Simulation summary

| crystal | symmetry | method | result |
|---|---|---|---|
| SrCu₂S₂ | P-3m1, trigonal | HSE06 | volume of the unit cell 94.55 Å³; number of atoms in the cell 5; volume per atom 18.91 Å³ |
| PtGe₃ | Cmcm, orthorhombic | r2SCAN | unit cell volume (16 atoms) 292.8 Å³ |
| MgCu2-type ScNi₂ | - | PBEsol | cell volume 316.2 Å³; number of atoms in the cell 24 |
| Ga₂AlAsTeS₂ | Cm, monoclinic | r2SCAN | unit-cell volume (Z = 2) 337.8 Å³ |
| MgCd3S3Se | P3m1 | PBEsol | conventional cell volume 200.1 Å³; number of atoms in the cell 8 |
| GeO₂ | C2/c, monoclinic | MACE-MPA-0 (machine-learned potential) | volume of the unit cell 521.9 Å³; number of formula units Z 12 |
| PdCu3Zn2 | P4/mmm | r2SCAN | unit-cell volume 75.72 Å³; number of atoms in the cell 6 |
| PtCoPb₂O₆ | R-3, rhombohedral | PET-OMat-S (machine-learned potential) | volume of the conventional unit cell (hexagonal axes, 30 atoms) 383.1 Å³; volume per atom 12.77 Å³ |
| Hf4WCr | P4/mmm | HSE06 | volume of the unit cell (6 atoms) 122.2 Å³ |
| Y₄As₃Se | Pm-3m, cubic | r2SCAN | cell volume V 195.4 Å³; number of atoms in the cell 8 |
| BaCaCuGe | R3m | r2SCAN+rVV10 | unit-cell volume (hexagonal axes) 386.1 Å³; number of formula units Z 3 |
| GeBi₂Se₂Te₂ | R3m, rhombohedral | rev-vdW-DF2 | volume of the unit cell (hexagonal axes, Z = 3) 624.3 Å³ |
| SiC | Pbam, orthorhombic | r2SCAN | unit cell volume (Z = 8) 168.5 Å³ |
| argyrodite Ag₈GeS₆ | - | PBE0 | unit cell volume (60 atoms) 1235 Å³; volume per atom 20.58 Å³ |
| paraelectric RbH₂PO₄ | I-42d, tetragonal | rVV10 | cell volume V 416.0 Å³; number of atoms in the cell 32 |
| IrSn₂ | Fm-3m, cubic | PBEsol | unit cell volume 254.8 Å³; number of formula units Z 4 |